Calculations on Co3Si (space group P6_3/mmc) with DFT-PBEsol yield a unit cell volume (Z = 2) of 80.82 Å³ and a volume per atom of 10.10 Å³. Calculations on lithium tantalate (space group C2/m) with MACE-MPA-0 (machine-learned potential) yield a cell volume V of 250.8 Å³ and a number of atoms in the cell of 20. With optB88-vdW, we obtain for BST50 (space group P4mm) a unit cell volume (10 atoms) of 127.5 Å³ and a volume per atom of 12.75 Å³. Calculations on FrGaTe2 (space group P6_3/mmc) with hybrid DFT (HSE06) yield a cell volume V (8 atoms) of 280.3 Å³. Calculations on ordered TiS0.5Se1.5 (space group C2/m) with rVV10 yield a cell volume V of 524.5 Å³ and a number of atoms in the cell of 24. With DFT (r2SCAN), we obtain for HfTiOs2 (space group P4/mmm) a unit cell volume of 63.60 Å³ and a number of formula units Z of 1. Calculations on YInSi2O7 (space group C2) with DFT (r2SCAN) yield a unit cell volume (Z = 2) of 273.9 Å³ and a volume per atom of 12.45 Å³. Calculations on AlGaCO (space group Pmm2) with DFT (LDA) yield a volume of the unit cell (4 atoms) of 45.92 Å³ and a volume per atom of 11.48 Å³.